Computed values

Within HSE06 hybrid DFT, a Co_Si center in amorphous SiNO (atomic ratio Si:N:O = 40:40:20) (averaged over sites) (remark: this method missed its lab check in oxides; a learned potential made the glass; only 3 of 6 sites gave a value) is found to have a vertical transition level (-1 → 0) relative to the valence band maximum of 0.44 eV and a vertical charge transition level below the CBM, charge -1 to 0 of 4.36 eV. Within HSE06 hybrid DFT, an Al_i center in amorphous AlNO (atomic ratio Al:N:O = 42.9:14.3:42.9) (averaged over sites) (remark: this method missed its lab check in oxides; a learned potential made the glass; only 3 of 6 sites gave a value) is found to have a vertical transition level (+2 → +1) relative to the valence band maximum of 3.59 eV and a vertical charge transition level below the CBM, charge +2 to +1 of 0.83 eV. Within HSE06 hybrid DFT, Sb on W's site in amorphous WO3 (mean over sites) (remark: this method missed its lab check; a learned potential made the glass; only 3 of 6 sites gave a value) is found to have a vertical transition level (-2 → -3) relative to the valence band maximum of 3.56 eV and a vertical charge transition level below the CBM, charge -2 to -3 of 0.18 eV. Within HSE06 hybrid DFT, a C_i center in amorphous ZrO (atomic ratio Zr:O = 33.3:66.7) (averaged over sites) (remark: this method missed its lab check; a learned potential made the glass) is found to have a vertical transition level (+3 → +4) relative to the valence band maximum of 0.92 eV, a vertical charge transition level below the CBM, charge +3 to +4 of 4.33 eV, a vertical transition level (+3 → +2) relative to the valence band maximum of 4.27 eV, a vertical charge transition level below the CBM, charge +3 to +2 of 0.98 eV, a vertical transition level (+1 → +2) relative to the valence band maximum of 2.03 eV and a vertical charge transition level below the CBM, charge +1 to +2 of 3.18 eV. A W_La center in amorphous LaO (atomic ratio La:O = 40:60) (averaged over sites) was studied in HSE06 hybrid DFT (remark: this method missed its lab check; a learned potential made the glass), where its vertical transition level (+1 → +2) relative to the valence band maximum equals 1.93 eV, its vertical charge transition level below the CBM, charge +1 to +2 equals 2.85 eV, its vertical transition level (0 → +1) relative to the valence band maximum equals 2.59 eV, its vertical charge transition level below the CBM, charge 0 to +1 equals 2.18 eV, its vertical transition level (-1 → 0) relative to the valence band maximum equals 2.92 eV and its vertical charge transition level below the CBM, charge -1 to 0 equals 1.85 eV. Within HSE06 hybrid DFT, interstitial Ni in amorphous Nb2O5 (mean over sites) (remark: this method missed its lab check; a learned potential made the glass; only 2 of 6 sites gave a value) is found to have a vertical transition level (0 → +1) relative to the valence band maximum of 2.69 eV and a vertical charge transition level below the CBM, charge 0 to +1 of 1.58 eV. Within HSE06 hybrid DFT, Mo on Ga's site in amorphous Ga2O3 (mean over sites) (remark: this method missed its lab check; a learned potential made the glass; only 1 of 6 sites gave a value) is found to have a vertical transition level (+1 → 0) relative to the valence band maximum of 4.54 eV and a vertical charge transition level below the CBM, charge +1 to 0 of -0.68 eV.